DFT results

crystal, space group, functional, remark, frequency ω of the phonon with the highest infrared intensity [cm-1]
Sr2CuTeO6, I4/m, r2SCAN+U, with a line 82% as strong at 366 cm⁻¹, 649